DFT results

compound, symmetry, system, method, result
Co₄Pt, Immm, -, r²SCAN+rVV10, density of states within about 0.2 eV of the Fermi level 0.780 states/eV per atom; spin polarisation near the Fermi level -66.87 %; largest spin moment on one atom 2.057 μB
BaSrMg₂Si₂, P4mm, -1.2% uniaxial strain along [100], DFT (LDA), "density of states within about 0.2 eV of the Fermi level 0.104 states/eV per atom; energy relative to the unstrained cell 0.955 meV/atom; uniaxial stress, positive in tension -0.996 GPa"
HgPbMg2Te4, C2/m, -, DFT (LDA), density of states within about 0.2 eV of the Fermi level 0.231 states/eV per atom
ZrTaS₄, Cm, -, DFT-r2SCAN, density of states within about 0.2 eV of the Fermi level 0.833 states/eV per atom
Nb₃InN, Cmcm, -, AM05, density of states within about 0.2 eV of the Fermi level 0.695 states/eV per atom
Ta₇In, Cmmm, at 3 GPa, WC, density of states within about 0.2 eV of the Fermi level 0.784 states/eV per atom
ZrV₂SiC₄, P3m1, on the lattice of ZrMo2SiC4, MS-PBEl, density of states within about 0.2 eV of the Fermi level 0.296 states/eV per atom; spin polarisation near the Fermi level 78.09 %; largest spin moment on one atom 1.085 μB
V2WB6, R-3m, -, DFT-PBEsol, density of states within about 0.2 eV of the Fermi level 0.456 states/eV per atom; shear modulus (Hill average) 220.2 GPa; Young's modulus (Hill average) 536.0 GPa; elastic constant C11 663.6 GPa; elastic constant C12 150.1 GPa; elastic constant C13 184.9 GPa
platinum monoboride, I4/mmm, -, DFT-PBEsol, density of states within about 0.2 eV of the Fermi level 0.095 states/eV per atom
AuHf, P4/nmm, -, OFR2, density of states within about 0.2 eV of the Fermi level 0.491 states/eV per atom; mean Fermi velocity 4.987 10⁵ m/s
Sc₂HfP₂, P4/mbm, -, HSE12, density of states within about 0.2 eV of the Fermi level 0.546 states/eV per atom
BaMgAg₂Al, I-4m2, -0.5% uniaxial strain along [110], DFT-r2SCAN, "density of states within about 0.2 eV of the Fermi level 0.533 states/eV per atom; energy relative to the unstrained cell 0.044 meV/atom; uniaxial stress, positive in tension -0.148 GPa"
PdNiGeSi, Pmn2₁, "(100) facet, 6.7 Å film", DFT-PBEsol, density of states within about 0.2 eV of the Fermi level 0.411 states/eV per atom
Mg2ZrN2, P-3m1, -2% uniaxial strain along [0001], DFT (LDA), density of states within about 0.2 eV of the Fermi level 0.245 states/eV per atom
rutile tungsten dioxide, P4₂/mnm, "+1% biaxial strain in the (100) plane, other dimensions held", TM, "density of states within about 0.2 eV of the Fermi level 0.267 states/eV per atom; energy relative to the unstrained cell 4.014 meV/atom; mean in-plane stress, positive in tension 6.189 GPa"
CoCu₅, Cmmm, -, WC, density of states within about 0.2 eV of the Fermi level 0.844 states/eV per atom; spin polarisation near the Fermi level -64.04 %; largest spin moment on one atom 1.337 μB
LaAuGa₆, P4/mmm, -1% biaxial strain in the (100) plane, DFT-PBEsol, "density of states within about 0.2 eV of the Fermi level 0.263 states/eV per atom; energy relative to the unstrained cell 1.508 meV/atom; mean in-plane stress, positive in tension -1.333 GPa"
NiCu₃Al₂, P-3m1, -, MS2, density of states within about 0.2 eV of the Fermi level 0.514 states/eV per atom
AuAl, P6₃/mmc, on the lattice of AuSn, DFT-PBEsol, "density of states within about 0.2 eV of the Fermi level 0.531 states/eV per atom; mean Fermi velocity 8.269 10⁵ m/s; Drude plasma energy (mean over directions) 7.162 eV; Drude plasma energy (in the basal plane) 7.404 eV; Drude plasma energy (along c) 6.651 eV; resistivity times mean free path, ρλ (mean over directions) 9.446 10⁻¹⁶ Ω m²"
Ti₅Ir₃Ga₂, P3m1, -, DFT-HSE06, density of states within about 0.2 eV of the Fermi level 0.664 states/eV per atom
CoCu₃Al₅, I-4m2, -, DFT-PBEsol, density of states within about 0.2 eV of the Fermi level 0.572 states/eV per atom; spin polarisation near the Fermi level -30.14 %; shear modulus (Hill average) 37.18 GPa; Young's modulus (Hill average) 100.2 GPa; elastic constant C11 162.5 GPa; elastic constant C12 79.99 GPa
GaGe₂Bi, I-42d, -, DFT (LDA), density of states within about 0.2 eV of the Fermi level 0.112 states/eV per atom
BaGdO₂, R-3m, -, DFT-HSE06, density of states within about 0.2 eV of the Fermi level 0.238 states/eV per atom; spin polarisation near the Fermi level 0.44 %; largest spin moment on one atom 6.968 μB
LaPdMnGe2, I-4m2, +1% biaxial strain in the (110) plane, r²SCAN+rVV10, "density of states within about 0.2 eV of the Fermi level 0.310 states/eV per atom; spin polarisation near the Fermi level 11.78 %; largest spin moment on one atom 3.985 μB; energy relative to the unstrained cell 2.053 meV/atom; mean in-plane stress, positive in tension 1.706 GPa"
MnGaAl3, Imma, spins alternating (110) planes, DFT-r2SCAN, density of states within about 0.2 eV of the Fermi level 0.278 states/eV per atom; largest spin moment on one atom 2.040 μB; energy relative to the ferromagnetic start 52.30 meV per Mn atom
In₂Ga₂STe₃, R3m, "(11-20) facet, 8.3 Å film", DFT-r2SCAN, density of states within about 0.2 eV of the Fermi level 0.235 states/eV per atom
PtPdNi₃, Imm2, -, DFT-HSE06, density of states within about 0.2 eV of the Fermi level 0.308 states/eV per atom; spin polarisation near the Fermi level -24.62 %; largest spin moment on one atom 1.134 μB
FePd₅Cu₆, Immm, "(001) facet, 17.2 Å film", GAM, density of states within about 0.2 eV of the Fermi level 0.599 states/eV per atom; spin polarisation near the Fermi level -48.49 %; largest spin moment on one atom 3.287 μB
CrFeSb₄, P2/m, "(110) facet, 8.3 Å film", DFT-HSE06, density of states within about 0.2 eV of the Fermi level 0.135 states/eV per atom; spin polarisation near the Fermi level 53.27 %; largest spin moment on one atom 3.755 μB
InAlSe2, R-3m, -, DFT-r2SCAN, density of states within about 0.2 eV of the Fermi level 0.067 states/eV per atom; shear modulus (Hill average) 23.86 GPa; Young's modulus (Hill average) 62.04 GPa; elastic constant C11 96.88 GPa; elastic constant C12 32.18 GPa; elastic constant C13 29.05 GPa
RuAl8, I4/mmm, "(110) surface, 11.9 Å film", DFT-PBEsol, density of states within about 0.2 eV of the Fermi level 0.480 states/eV per atom
VReSe₂Te₂, P-6m2, -, DFT (LDA), density of states within about 0.2 eV of the Fermi level 0.729 states/eV per atom; spin polarisation near the Fermi level -15.05 %; largest spin moment on one atom 0.647 μB